Computed values

formula; symmetry; method; N–H nearest-neighbor distance [Å]; H–C nearest-neighbor distance [Å]; C–O nearest-neighbor distance [Å]; Ho–O nearest-neighbor distance [Å]
Ho(CH3ON)2(HCO2)3; C2; DFT (r2SCAN); 1.01; 1.09; 1.25; 2.29